Crystal & Space group & Functional & Result \\
\hline
AgSO4·H2O & P-1 & r2SCAN shifted to the HSE06 gap & principal refractive index at 589 nm (25° from b) 1.91; refractive index at 589 nm at 61° to the c axis 2.24; principal refractive index at 589 nm (36° from a) 2.85 \\
BiCrSbO6 & P4_2nm & r2SCAN+U shifted to the HSE06 gap & ordinary refractive index at 589 nm 1.23; refractive index at 589 nm for light polarized along c 2.74 \\
CeHICl & P63mc & r2SCAN+rVV10 shifted to the HSE06 gap & ordinary refractive index at 589 nm 1.98; refractive index at 589 nm for light polarized along c 1.92 \\
C28H34N8O8S2 & P-1 & r2SCAN+rVV10 shifted to the HSE06 gap & principal refractive index at 589 nm (22° from b) 1.60; principal refractive index at 589 nm (33° from a) 1.76; refractive index at 589 nm at 31° to the c axis 2.03 \\
KInF3 & C2/m & r2SCAN shifted to the HSE06 gap & principal refractive index at 589 nm (23° from a) 1.56; refractive index at 589 nm for light polarized along b 1.58; refractive index at 589 nm at 29° to the c axis 1.66 \\
K2Tl2HgBr6 & C2/m & r2SCAN+rVV10 shifted to the HSE06 gap & principal refractive index at 589 nm (27° from a) 2.00; refractive index at 589 nm for light polarized along b 2.12; refractive index at 589 nm at 47° to the c axis 2.16 \\
Cs2K2TiO4 & I-42m & r2SCAN+rVV10 shifted to the HSE06 gap & ordinary refractive index at 589 nm 1.66; refractive index at 589 nm for light polarized along c 1.70 \\
Ga2Te5 & Cc & r2SCAN+rVV10 shifted to the HSE06 gap & refractive index at 589 nm for light polarized along b 3.64; principal refractive index at 589 nm (12° from a) 5.07; refractive index at 589 nm at 12° to the c axis 4.98 \\
SrMg2I6 & C2/m & r2SCAN shifted to the HSE06 gap + spin-orbit coupling & principal refractive index at 589 nm (34° from a) 2.02; refractive index at 589 nm for light polarized along b 2.06; refractive index at 589 nm at 46° to the c axis 2.06 \\
CsIrF6 & R-3 & r2SCAN shifted to the HSE06 gap & ordinary refractive index at 589 nm 1.64; refractive index at 589 nm for light polarized along c 1.59 \\
NaScIn2Br6 & R3 & r2SCAN+rVV10 shifted to the HSE06 gap & ordinary refractive index at 589 nm 2.18; refractive index at 589 nm for light polarized along c 2.13 \\
NaGdGe2O6 & C2/c & r2SCAN shifted to the HSE06 gap & refractive index at 589 nm at 7° to the c axis 1.74; refractive index at 589 nm for light polarized along b 1.76; refractive index n for 589 nm light polarised nearly normal to the b–c plane 1.77 \\
SrYO(BO3) & Pnma & r2SCAN shifted to the HSE06 gap & refractive index along the a axis at 589 nm 1.76; refractive index at 589 nm for light polarized along b 1.74; refractive index at 589 nm for light polarized along c 1.77 \\
Cs2PbCrCl6 & I4/m & r2SCAN+U+rVV10 shifted to the HSE06 gap & ordinary refractive index at 589 nm 1.86; refractive index at 589 nm for light polarized along c 1.90 \\
CuCoTeO6 & Pc & r2SCAN+U shifted to the HSE06 gap & refractive index at 589 nm at 47° to the c axis 3.07; refractive index at 589 nm for light polarized along b 3.12; principal refractive index at 589 nm (21° from a) 3.14 \\
Tl3LaY2S6 & C2/m & r2SCAN+rVV10 shifted to the HSE06 gap & refractive index along the a axis at 589 nm 2.72; refractive index at 589 nm for light polarized along b 2.73; refractive index at 589 nm normal to the ab plane 2.81 \\
CaSiP2 & C2/c & r2SCAN shifted to the HSE06 gap & refractive index at 589 nm normal to the ab plane 3.23; refractive index at 589 nm for light polarized along b 3.28; refractive index along the a axis at 589 nm 3.29 \\
HgMo(SO4)2 & R-3 & r2SCAN+U shifted to the HSE06 gap & ordinary refractive index at 589 nm 1.58; refractive index at 589 nm for light polarized along c 1.62 \\
C7H4N4O3Zn & P2_1/c & r2SCAN+rVV10 shifted to the HSE06 gap & principal refractive index at 589 nm (30° from a) 1.59; refractive index at 589 nm for light polarized along b 1.91; refractive index at 589 nm at 50° to the c axis 2.06 \\
AmI3O9 & P2_1/c & r2SCAN shifted to the HSE06 gap & refractive index at 589 nm for light polarized along b 1.94; refractive index at 589 nm for light polarized along c 1.97; RI (589 nm, ⊥ bc plane) 2.03 \\
KNpO4 & P2_1/c & r2SCAN shifted to the HSE06 gap + spin-orbit coupling & principal refractive index at 589 nm (16° from a) 1.97; refractive index at 589 nm for light polarized along b 2.06; refractive index at 589 nm at 27° to the c axis 2.13 \\
InP4N7 & Pmn21 & r2SCAN shifted to the HSE06 gap & refractive index along the a axis at 589 nm 2.30; refractive index at 589 nm for light polarized along b 2.24; refractive index at 589 nm for light polarized along c 2.24 \\
Ba4Mn3ThO12 & R-3m & r2SCAN+U shifted to the HSE06 gap & ordinary refractive index at 589 nm 2.20; refractive index at 589 nm for light polarized along c 2.31 \\
KMg(NH)(NH2) & Pnma & r2SCAN shifted to the HSE06 gap & refractive index along the a axis at 589 nm 1.70; refractive index at 589 nm for light polarized along b 1.71; refractive index at 589 nm for light polarized along c 1.73 \\